First-principles data

Formula & Symmetry & Method & Result \\
\hline
PbCuTe$_2$O$_7$ & Pbcm, orthorhombic & r²SCAN & E(VB) − E(VB−1) in the spin channel of the valence-band maximum 0.00 eV \\
Cs$_3$WCl$_7$ & P4/mbm, tetragonal & r²SCAN+U+rVV10 & E(VB) − E(VB−1) in the spin channel of the valence-band maximum 0.01 eV \\
KMn$_2$O$_4$ & P$\bar{1}$, triclinic & r²SCAN+U & E(VB) − E(VB−1) in the spin channel of the valence-band maximum 1.47 eV \\
Co(SO$_4$)$_2$ & C2/m, monoclinic & r²SCAN+U+rVV10 & E(VB) − E(VB−1) in the spin channel of the valence-band maximum 0.05 eV \\
BaCuPd2F8 & P-1 & r²SCAN & E(VB) − E(VB−1) in the spin channel of the valence-band maximum 0.00 eV \\
Ca$_2$MnO$_3$Cl & P4/nmm, tetragonal & r²SCAN+U+rVV10 & E(VB) − E(VB−1) in the spin channel of the valence-band maximum 0.00 eV \\
Nd$_2$Tc$_2$O$_7$ & Fd$\bar{3}$m, cubic & r²SCAN & E(VB) − E(VB−1) in the spin channel of the valence-band maximum 0.00 eV \\
cubic perovskite TlCoF$_3$ & - & r²SCAN+U & E(VB) − E(VB−1) in the spin channel of the valence-band maximum 0.00 eV \\
anapaite (Ca$_2$Fe(PO$_4$)$_2$·4H$_2$O) & - & r²SCAN+U & E(VB) − E(VB−1) in the spin channel of the valence-band maximum 1.66 eV; energy spacing ΔE between the α- and β-spin valence-band tops 0.98 eV \\
Rb$_2$MnGeCl$_6$ & Fm$\bar{3}$m, cubic & r²SCAN+U+rVV10 & E(VB) − E(VB−1) in the spin channel of the valence-band maximum 0.50 eV \\
Cs$_8$AmO$_6$ & R$\bar{3}$, rhombohedral & r²SCAN+rVV10 & E(VB) − E(VB−1) in the spin channel of the valence-band maximum 0.32 eV \\
Na$_2$Pb$_3$NpSe$_6$ & C2/m, monoclinic & r²SCAN+rVV10 & E(VB) − E(VB−1) in the spin channel of the valence-band maximum 0.13 eV \\
CrVO3 & P1 & r²SCAN+U & E(VB) − E(VB−1) in the spin channel of the valence-band maximum 0.08 eV \\
C$_{14}$H$_{28}$CoN$_2$O$_{16}$P$_4$ & P$\bar{1}$, triclinic & r²SCAN+rVV10 & E(VB) − E(VB−1) in the spin channel of the valence-band maximum 0.06 eV; energy spacing ΔE between the α- and β-spin valence-band tops 1.05 eV \\
C18H32CuN2O16 & P-1 & r²SCAN+rVV10 & E(VB) − E(VB−1) in the spin channel of the valence-band maximum 0.96 eV; energy spacing ΔE between the α- and β-spin valence-band tops 0.40 eV \\
RbKRuCl$_6$ & P312, trigonal & r²SCAN+rVV10 & E(VB) − E(VB−1) in the spin channel of the valence-band maximum 0.55 eV \\